DFT results

## RhNb8 (No. 139)
r2SCAN results
11 component of the elastic stiffness tensor in Voigt notation: 297 GPa
12 component of the elastic stiffness tensor in Voigt notation: 143 GPa
13 component of the elastic stiffness tensor in Voigt notation: 142 GPa
33 component of the elastic stiffness tensor in Voigt notation: 280 GPa
44 component of the elastic stiffness tensor in Voigt notation: 41.5 GPa
66 component of the elastic stiffness tensor in Voigt notation: 52.9 GPa

## In4AgNi (No. 123)
r2SCAN results
lowest ω_opt(Γ) (< 0 if imaginary): 71.48 cm^-1

## Sc2MnNi9 (P4/mmm)
r2SCAN + spin-orbit coupling results
μ₀M_spin: 0.54 T

## C5H12CuIN2S (No. 2)
r2SCAN+rVV10 and r2SCAN results
hole Fröhlich parameter αh: 4.63
polaron binding energy for holes: 85 meV
effective longitudinal optical phonon frequency: 17 meV

## film of hexagonal MoS2(0001) on rhombohedral Al2O3(0001)
r2SCAN+rVV10 results
work of separation: 0.473 J/m2
shortest interatomic distance across the interface: 2.79 Å
interface dipole potential step ΔV: -0.600 eV

## Ta3ZrN6 (No. 11)
r2SCAN results
11 component of the elastic stiffness tensor in Voigt notation: 500 GPa
12 component of the elastic stiffness tensor in Voigt notation: 154 GPa
13 component of the elastic stiffness tensor in Voigt notation: 209 GPa
22 component of the elastic stiffness tensor in Voigt notation: 574 GPa
23 component of the elastic stiffness tensor in Voigt notation: 174 GPa
33 component of the elastic stiffness tensor in Voigt notation: 514 GPa

## HgMg6S6Se (No. 160)
PET-OMat-S (machine-learned potential) results
lowest ω_opt(Γ) (< 0 if imaginary): 23.57 cm^-1

## V2GaO6 (No. 8)
r2SCAN+U results
Ga-site Vzz: 9.79 ×10²¹ V/m²
EFG asymmetry parameter η at the Ga site: 0.32
Ga NQCC (absolute value): 40.5 MHz
highest zero-field quadrupole resonance frequency of the Ga nuclei: 20.6 MHz

## Ba4NiO6 (R-3c), at 600 K
r2SCAN+U results
frequency at 50% cumulative lattice thermal conductivity: 43 cm^-1
frequency at 90% cumulative lattice thermal conductivity: 179 cm^-1

## film of hexagonal Ho(0001) on hexagonal Mg(0001)
r2SCAN+rVV10 results
work of separation: 1.88 J/m2
shortest interatomic distance across the interface: 3.15 Å
contact potential: -0.546 eV

## SrGaO2Cl (C2/m)
r2SCAN results
energy above hull (E_hull): 24 meV atom⁻¹
cohesive energy (E_coh): 4.88 eV per atom
density ρ: 4.19 g/cm3

## VMgF6 (No. 12)
r2SCAN+U results
effective valence band density of states (300 K): 2e+21 cm⁻³
splitting between the top valence band and the next same-spin band: 2.45 eV
energy distance to the opposite-spin VBM: 2.57 eV

## double perovskite OsMgSr2O6
r2SCAN results
partial DOS of Sr 4d states at EF per eV and Sr atom: 0.060
partial DOS of Os 5d states at EF per eV and Os atom: 1.53
partial DOS of O 2p states at EF per eV and O atom: 0.28

## In2TiMg (No. 123)
r2SCAN results
unscreened intraband plasma energy: 3.49 eV
lowest plasmon energy ħω_pl: 12.86 eV
solar absorptance at zero transmittance: 40 %
luminous transmittance T_lum for a 10 nm thin film: 12 %
average interband contribution to Im(ε) in the 800–2500 nm range: 35

## Pb4LiK2Rb (No. 63)
r2SCAN results
mean Bader charge on rubidium atoms: 0.74 e
mean Bader charge on potassium atoms: 0.74 e
mean Bader charge on lithium atoms: 0.86 e
mean Bader charge on lead atoms: -0.77 e

## La2NCl (No. 166)
r2SCAN results
density ρ: 6.17 g/cm3
energy above the convex hull of competing phases: -36 meV atom⁻¹
cohesive energy (E_coh): 5.34 eV per atom
DOS at the Fermi level: 0.26 per eV per atom

## Ir3MnNb2 (No. 65), FM configuration
PBEsol results
DOS within ~0.4 eV of EF: 0.667 states/eV per atom
spin polarization around the Fermi energy: -16.12 %
largest local magnetic moment (spin contribution): 1.315 μ_B

## InAlCdSeTe3 (No. 1)
PBEsol results
calculated energy band gap: 1.15 eV

## MgTaZn2 (P4/mmm)
r2SCAN results
interband contribution to ε2 at 3 eV: 24
interband contribution to ε2 at 5 eV: 8.5

## film of monoclinic In6S7(101) on rhombohedral InSe(0001)
r2SCAN+rVV10 results
work of separation: 0.211 J/m2
shortest interatomic distance across the interface: 3.18 Å
interface dipole potential step ΔV: 0.318 eV

## Fm-3m BaF2(110) on P42/mnm SnO2(110)
r2SCAN+rVV10 results
work of separation: 1.09 J/m2
shortest interatomic distance across the interface: 2.03 Å
interface dipole potential step ΔV: -3.11 eV

## PtHfSi2 (No. 63)
r2SCAN results
Re(ε) at 633 nm: 0.64
Im(ε) at 633 nm: 24

## Sr2CaP4 (Fdd2), electrons
HSE06 + spin-orbit coupling results
S (600 K, doping 1e+18 cm⁻³): -623 μV/K
S (600 K, doping 1e+19 cm⁻³): -425 μV/K
S (600 K, doping 1e+20 cm⁻³): -237 μV/K
S (600 K, doping 1e+21 cm⁻³): -89 μV/K

## C10H10Cl2CuN2 (P21/c)
HSE06 results
calculated min. direct gap: 3.43 eV